First-principles data

compound, space group, system, method, remark, result
single-layer GaSe/Co(0001) interface, -, -, r2SCAN+rVV10, -, unrelaxed work of separation W_sep 0.803 J/m^2; interfacial separation d_int 2.38 Å; contact work function 5.11 eV; vacuum level shift on adding the 2D layer -1.07 eV
NbNi5, "F-43m, #216", -, DFT (r2SCAN), -, bulk modulus 221 GPa
Zr3Zn2Ga, Cmmm, -, DFT (r2SCAN), -, electric field gradient V_zz at Zn -2.87 ×10²¹ V/m²; (V_xx − V_yy)/V_zz at the Zn site 0.02; magnitude of e²qQ/h at the Zn site 8.46 MHz; highest nuclear quadrupole resonance frequency of zinc 2.54 MHz; electric field gradient V_zz at Ga -4.79 ×10²¹ V/m²; (V_xx − V_yy)/V_zz at the Ga site 0.05
tetragonal SrMoO4(001)/tetragonal BaWO4(001) heterojunction, -, -, r2SCAN+rVV10 with HSE06 band edges, -, hole barrier from SrMoO4 into BaWO4 0.14 eV; electron barrier from BaWO4 into SrMoO4 -0.89 eV
SrY2Cu2O6, "I4/mmm, #139", -, r2SCAN+U, -, volume per atom 12 Å³/atom
BaCu2P4, Fddd, -, DFT (r2SCAN), -, DOS at E_F 0.11 per eV per atom
Pd5Sb, "C2/m, #12", -, DFT (r2SCAN), -, "unscreened Drude ħω_p 4.25 eV; minimum principal-axis bare plasma energy ħω_p,min 4.08 eV; localized surface plasmon resonance quality factor −ε_1/ε_2 at 633 nm 0.48; solar absorptivity of the opaque material 35 %; visible light transmission (VLT) through a 10 nm film 28 %; width of the energy range where the principal components of Re ε differ in sign 0.00 eV"
Cu2CoSiO5, C2/m, at 300 K, r2SCAN+U, -, phonon frequency at which cumulative κ_lat reaches 50% of the total 50 cm⁻¹; phonon frequency at which cumulative κ_lat reaches 90% of the total 171 cm⁻¹
Mo2SSe2Te, P-6m2, "neutral Mo vacancy (next to 3 Se and 3 Te), 36-atom cell", DFT (r2SCAN), doubtful, total magnetization of the cell 0.125 μB; maximum atom-resolved spin moment 0.037 μB
SrMnTa2N4, "Cmcm, #63", -, DFT (r2SCAN), -, electric field gradient V_zz at Sr -5.64 ×10²¹ V/m²; (V_xx − V_yy)/V_zz at the Sr site 0.64; magnitude of e²qQ/h at the Sr site 41.6 MHz; highest nuclear quadrupole resonance frequency of strontium 6.70 MHz; electric field gradient V_zz at Mn -2.98 ×10²¹ V/m²; (V_xx − V_yy)/V_zz at the Mn site 0.51
In4P2AsSb, I-4, -, SevenNet-0 (machine-learned potential), -, K_0 44 GPa
K4PuF10, "C2/m, #12", -, r2SCAN+U, -, ΔE_f -3.0 eV per atom
single-layer WSe2/Mg(10-10) interface, -, -, r2SCAN+rVV10, -, unrelaxed work of separation W_sep 0.439 J/m^2; interfacial separation d_int 2.74 Å; contact work function 3.73 eV
Ca2Pt3Ga4Sn, P-4m2, -, DFT (r2SCAN), -, Fermi-level DOS projected onto Ca 3d orbitals (per eV per Ca atom) 0.35; Fermi-level DOS projected onto Pt 5d orbitals (per eV per Pt atom) 0.28; Fermi-level DOS projected onto Ga 4s orbitals (per eV per Ga atom) 0.060; Fermi-level DOS projected onto Ga 4p orbitals (per eV per Ga atom) 0.44; Fermi-level DOS projected onto Sn 5s orbitals (per eV per Sn atom) 0.051; Fermi-level DOS projected onto Sn 5p orbitals (per eV per Sn atom) 0.24
C15 LuIr2(110)/orthorhombic YAlO3(001) interface, -, -, r2SCAN+rVV10, -, shortest interatomic distance across the interface 2.11 Å; interface dipole -0.382 eV
BaMg4Mn6O15, Im-3m, -, hybrid DFT (HSE06), -, calculated E_gap 0.0 eV